compound	space group	case	theory	remark	result
amorphous B70Si16Al14 oxide	-	-	r²SCAN+rVV10	a learned potential made the glass; the cells have voids	density 2.02 g/cm³
monolayer antimonene/copper(111) interface	-	-	r²SCAN+rVV10 with HSE06 band edges	this method failed a lab check: a barrier's change between two contacts, against spectra	electron barrier 0.668 eV; hole barrier 0.801 eV
HgInBr	F-43m	on the lattice of HgInI	HSE06	-	mean distance to the nearest neighbour 3.450 Å; mean distance from the Br site to its 4 nearest neighbours 3.450 Å
wurtzite magnesium monosulfide	-	-	r²SCAN	-	largest shear thickness coupling k2 9.5 %; largest clamped film e31f 0.56 C/m²; largest harvesting figure 4.9 GPa
trigonal ordered Cd₀.₅Zn₀.₅S₀.₃₇₅Se₀.₆₂₅	P3m1	silver-on-cadmium substitution (site 2 of 4), with 8.33% silver	HSE06	doubtful: the k-mesh, or the interpolation on it, may be too coarse	calculated widest gap near the Fermi level 1.504 eV
cubic TiIrCuGa	F4̄3m	-	r²SCAN	-	electrons per atom (filled shells, Ga 4s) 1.2; band centre from the Fermi level (filled shells, Ga 4s) -7.71 eV; electrons per atom (filled shells, Ga 4p) 2.7; band centre from the Fermi level (filled shells, Ga 4p) -3.92 eV
two-layer pseudowollastonite (monocalcium silicate)	-	oxygen self-interstitial	HSE06	-	transition level above valence band (+2/+1) 0.63 eV; transition level below conduction band (+2/+1) 5.91 eV; transition level above valence band (+1/0) 0.86 eV; transition level below conduction band (+1/0) 5.68 eV; transition level above valence band (0/-2) 2.65 eV; transition level below conduction band (0/-2) 3.89 eV
C6H16Cl6N4O4Re	P-1	-	r²SCAN+rVV10	-	sizes of spin moments (with spin-orbit coupling, Re) 1.78 μB; net spin moment (with spin-orbit coupling) 2.94 μB per formula unit
monoclinic Tl₃PaPu₂Se₆	C2/m	-	r²SCAN+rVV10	-	electrons per atom (filled shells, Pu 6d) 1.8; electrons per atom (filled shells, Pu 5f) 5.5; band centre from the Fermi level (filled shells, Pu 5f) -0.89 eV; electrons per atom (filled shells, Se 4p) 4.4; band centre from the Fermi level (filled shells, Se 4p) -3.62 eV
orthorhombic AgAuZn	Imm2	-	r²SCAN	-	plasma frequency 8.67 eV; rms Fermi velocity 13.6 ×10⁵ m/s; resistivity times mean free path 9.09 ×10⁻¹⁶ Ω m²; lowest plasma frequency 8.20 eV; highest plasma frequency 8.95 eV; resistivity times mean free path along best axis 8.47 ×10⁻¹⁶ Ω m²
MnCoN2	P-4m2	1 + 1 superlattice	SevenNet-0 (machine-learned potential)	-	shear modulus (Hill average) 28.84 GPa; Young's modulus (Hill average) 83.21 GPa; Poisson's ratio (Hill average) 0.443; longitudinal speed of sound in a polycrystal 6.795 km/s; transverse speed of sound in a polycrystal 2.179 km/s; elastic Debye temperature 346.3 K
Pna21 BeSiN2(010) on R-3m RbLaSe2(0001)	-	-	r²SCAN+rVV10 with HSE06 band edges	-	valence offset (film less substrate) -4.51 eV; conduction offset (film less substrate) -0.88 eV
non-crystalline O₀.₆₂₅Al₀.₂₅Hf₀.₁₂₅	-	gallium-on-aluminum substitution, mean of the individual site values	HSE06	this method failed its lab check; a learned potential made the glass	transition level above valence band (0/-1) 5.32 eV; transition level below conduction band (0/-1) 0.41 eV; transition level above valence band (-1/-2) 4.56 eV; transition level below conduction band (-1/-2) 1.17 eV; transition level above valence band (0/-2) 4.94 eV; transition level below conduction band (0/-2) 0.79 eV
hexagonal Dy₃CuGeSe₇	P6₃	dysprosium antisite on the germanium site	r²SCAN with HSE06 band edges	4f levels left out	transition level above valence band (0/-1) 0.04 eV; transition level below conduction band (0/-1) 2.00 eV
monoclinic InUBr₆	C2/m	-	r²SCAN+rVV10	-	volume 36 Å³/atom
YbCr2Al20	Fd-3m	-	r²SCAN	-	plasma frequency 2.83 eV; rms Fermi velocity 3.58 ×10⁵ m/s; resistivity times mean free path 25.2 ×10⁻¹⁶ Ω m²; spin polarisation of current 0.0 %
I4/mmm SnF4(001) on P4mm BaTiO3(100)	-	-	r²SCAN+rVV10 with HSE06 band edges	-	valence offset (film less substrate) -4.44 eV; conduction offset (film less substrate) -2.18 eV
SrHf(BO3)2	R-3	electrons	r²SCAN with spin–orbit coupling	-	highest power factor over relaxation time (300 K) 17 ×10¹⁰ W/(m K² s); highest power factor over relaxation time (600 K) 28 ×10¹⁰ W/(m K² s); highest power factor over relaxation time (900 K) 27 ×10¹⁰ W/(m K² s)
orthorhombic Sr₂Sc₂O₅	Ima2	-	G0W0 from r²SCAN	-	least direct gap by G0W0 from r2SCAN 5.32 eV; excess of the least direct gap over the band gap by G0W0 from r2SCAN 0.02 eV
rhombohedral SrFe₁₂B₆	R3̄m	-	r²SCAN	-	net moment 1.4 μB/atom
trigonal Mo₃MnGa₂C₂	P3m1	-	r²SCAN	-	lattice constant a 3.024 Å; lattice constant c 12.93 Å
Ag2Ga2Se3S	C2	-	strained cells' stresses (r²SCAN)	-	longitudinal modulus, as AMSET was given it 76 GPa
tetragonal Hf₂CN	P4/mmm	-	r²SCAN	-	unscreened plasma energy of free electrons 6.61 eV; least unscreened plasma energy over polarisations 6.47 eV; lowest plasmon 22.28 eV; plasmonic quality −ε1/ε2 at 633 nm 1.0; sunlight absorbed by an opaque piece 37 %; daylight through a 10 nm film 66 %
2H-tungsten(IV) selenide	P6₃/mmc	interstitial sodium	r²SCAN+rVV10 with HSE06 band edges	-	transition level above valence band (+1/0) 1.45 eV; transition level below conduction band (+1/0) 0.06 eV
ThCoBi	F-43m	(210) surface, no spin	r²SCAN	-	surface energy 1.1 J/m2
orthorhombic TiSiC₂	Pmn2₁	-	r²SCAN	-	energy of formation -0.3 eV/atom
tetragonal NbPd₂	I4/mmm	-	r²SCAN	-	shear modulus 49.8 GPa; Young's modulus 138 GPa; Poisson ratio 0.39; density 10.6 g/cm³; hydrostatic bulk modulus 208 GPa; universal anisotropy index 12
La4CoIn12	Im-3m	-	r²SCAN	-	bulk modulus 59 GPa
cubic Co₃CdN	Pm3̄m	-	r²SCAN	-	permittivity at 633 nm (ε1) -0.75; permittivity at 633 nm (ε2) 19
cubic Li₃GaN₂ (lithium gallium nitride)	Ia3̄	biaxially strained by -1% in the (110) plane	r²SCAN	without LO-TO splitting	top optical phonon 773 cm-1
tetragonal Ba₁₁Sr₄	P4₂/mnm	-	r²SCAN	-	field gradient Vzz (Sr) 1.24 ×10²¹ V/m²; field gradient's asymmetry (Sr) 0.55; quadrupole coupling size (Sr) 9.12 MHz; highest NQR line (Sr) 1.48 MHz
tetragonal Ni₅GeSb	P4/mmm	-	r²SCAN	-	reflectance (450 nm) 42 %; reflectance (550 nm) 56 %; reflectance (633 nm) 58 %; reflectance (650 nm) 58 %